With PBEsol, we obtain for CrWSn₂S₈ (space group Pmm2) (remark: doubtful: the cells may differ in a second way, such as a distortion that only some of them made, so their differences needn't come from the stated change) a volume of the unit cell (12 atoms) of 233.4 Å³ and a volume per atom of 19.45 Å³. Calculations on tellurium disulfide (space group C2) with PET-OMat-S+D3(BJ) (machine-learned potential) (remark: doubtful: it relaxed to a cell whose proportions differ from the given one's by over 8%) yield a cell volume (Z = 2) of 148.2 Å³ and a volume per atom of 24.69 Å³. Calculations on ZrOF₂·6H₂O (space group P2/m) with r2SCAN+rVV10 yield a cell volume (22 atoms) of 199.8 Å³. With PET-OMat-S (machine-learned potential), we obtain for CuPt-ordered GaInSb₂ a volume of the conventional unit cell (hexagonal axes) of 399.9 Å³, a number of formula units Z of 3 and a volume per atom of 33.33 Å³. Calculations on TaP (space group I41md) with PBEsol yield a cell volume V of 123.7 Å³ and a number of formula units Z of 4. With PET-OMAD-S (machine-learned potential), we obtain for ordered PbS₀.₄Se₀.₄Te₀.₂ (space group I4mm) a cell volume of 571.0 Å³, a number of atoms in the cell of 20 and a volume per atom of 28.55 Å³. Calculations on B3 magnesium selenide with PBEsol yield a unit-cell volume (8 atoms) of 209.2 Å³. Calculations on Ca₅Sr₃As₄ (space group C2) with rev-vdW-DF2 yield a unit-cell volume of 710.5 Å³, a number of formula units Z of 2 and a volume per atom of 29.61 Å³. With r2SCAN, we obtain for C15 Ni₂Ca a conventional cell volume of 360.3 Å³ and a number of atoms in the cell of 24. With LDA, we obtain for Al₂CuPt (space group P-6m2) a volume of the unit cell (4 atoms) of 55.53 Å³ and a volume per atom of 13.88 Å³. Calculations on Fe2Pd2Pt (space group Immm) with r2SCAN yield a volume of the unit cell (10 atoms) of 140.9 Å³. With PBE, we obtain for Sb₂NbVO₁₀ (space group Pm) a conventional cell volume of 218.8 Å³ and a number of formula units Z of 1. Calculations on TiGe2O6 (space group C2/c) with vdW-DF-C09 yield a unit-cell volume (36 atoms) of 462.8 Å³ and a volume per atom of 12.86 Å³. With r2SCAN+rVV10, we obtain for strontium mononitride (space group C2/m) a unit-cell volume (16 atoms) of 336.2 Å³ and a volume per atom of 21.01 Å³. Calculations on GaScO₃ (space group R-3) with PBEsol yield a unit cell volume (hexagonal axes, 30 atoms) of 319.3 Å³. With r2SCAN, we obtain for MoHf₂B₂ (space group Immm) a cell volume V of 133.6 Å³, a number of atoms in the cell of 10 and a volume per atom of 13.36 Å³.